First-principles data

Q: What does r2SCAN+rVV10 give for AgNb2PS10 (space group C2/c)?
A: The shear modulus is 12.3 GPa, the elastic modulus is 31.9 GPa, the ν is 0.30, the crystal density is 3.56 g cm⁻³, the hydrostatic bulk modulus is 22.6 GPa and the universal elastic anisotropy index is 4.0.